SOGGA11 run on V₃B₄ in #71 finished: unit cell volume = 125.5 Å³, number of atoms in the cell = 14
PBEsol run on AlAg in #141 finished: unit cell volume (Z = 4) = 129.9 Å³